With r²SCAN, we obtain for gamma-Ca2GeO4 a rms displacement at 298 K (O, a) of 0.091 Å, a rms displacement at 298 K (O, b) of 0.087 Å and a rms displacement at 298 K (O, c) of 0.081 Å.